According to r2SCAN, ordered ZnGe0.5Si0.5N2 in I-42m (remark: without LO-TO splitting) has a highest-frequency Γ mode without LO–TO splitting of 788 cm-1.

At the r2SCAN level, La2PN in P2/c (remark: without LO-TO splitting) shows a highest-frequency Γ mode without LO–TO splitting of 401 cm-1.